DFT results

| crystal | space group | functional | shear modulus [GPa] | Young's modulus E [GPa] |
|---|---|---|---|---|
| NiGeP | P21/c, no. 14 | r²SCAN | 77 | 194 |